Calculated properties

r2SCAN+rVV10 run on Mg10ZnO11HF in R3m finished: cell volume V (hexagonal axes) = 1319 Å³, number of formula units Z = 6